DFT results

| formula | symmetry | functional | result |
|---|---|---|---|
| CaAlB4 | Cmmm | DFT (r2SCAN) | width of the hyperbolic energy window 0.00 eV; C* 5; lightness index L* 65; colour coordinate a* 3; CIELAB b* 4; minimum ħω_p over polarizations 2.69 eV |
| cubic PdSbAs | P2_13 | DFT (r2SCAN) | width of the hyperbolic energy window 0.00 eV; C* 1; lightness index L* 82; colour coordinate a* 1; CIELAB b* 0.00; minimum ħω_p over polarizations 2.55 eV |
| trigonal Pt3C2O2 | P-31m | r2SCAN+rVV10 | width of the hyperbolic energy window 1.39 eV; C* 5; lightness index L* 68; colour coordinate a* 3; CIELAB b* 5; minimum ħω_p over polarizations 0.10 eV |
| orthorhombic Sr3Pd2O5 | Immm | r2SCAN+rVV10 | width of the hyperbolic energy window 0.17 eV; C* 8; lightness index L* 58; colour coordinate a* -6; CIELAB b* 5; planar-surface αs 78 % |
| rhombohedral Ba2Zn3I | R-3m | r2SCAN+rVV10 | width of the hyperbolic energy window 0.46 eV; C* 13; lightness index L* 72; colour coordinate a* 6; CIELAB b* 12; minimum ħω_p over polarizations 1.55 eV |
| tetragonal Na2Li3Hg2Bi5 | I4mm | r2SCAN+rVV10 | width of the hyperbolic energy window 0.17 eV; C* 4; lightness index L* 87; colour coordinate a* 2; CIELAB b* -3; minimum ħω_p over polarizations 1.28 eV |
| cubic yttrium platinum bismuthide | F-43m | r2SCAN+rVV10 | width of the hyperbolic energy window 0.00 eV; C* 3; lightness index L* 76; colour coordinate a* 0.00; CIELAB b* -3; planar-surface αs 54 % |
| orthorhombic BaIn4P | Cmcm | DFT (r2SCAN) | width of the hyperbolic energy window 0.42 eV; C* 2; lightness index L* 87; colour coordinate a* 0.00; CIELAB b* 2; minimum ħω_p over polarizations 1.75 eV |
| PbBi2Nb2S4 | R-3m | r2SCAN+rVV10 | width of the hyperbolic energy window 0.27 eV; C* 4; lightness index L* 75; colour coordinate a* -2; CIELAB b* -3; minimum ħω_p over polarizations 2.36 eV |
| ScHBr | R-3m | r2SCAN+rVV10 | width of the hyperbolic energy window 0.06 eV; C* 14; lightness index L* 64; colour coordinate a* 4; CIELAB b* -13; planar-surface αs 68 % |
| tetragonal AcBiTe | I4/mmm | DFT (r2SCAN) | width of the hyperbolic energy window 1.41 eV; C* 20; lightness index L* 54; colour coordinate a* 17; CIELAB b* -10; minimum ħω_p over polarizations 1.08 eV |
| tetragonal Li6Au3In2Sb | I-4m2 | DFT (r2SCAN) | width of the hyperbolic energy window 0.00 eV; C* 27; lightness index L* 73; colour coordinate a* 22; CIELAB b* 16; minimum ħω_p over polarizations 4.97 eV |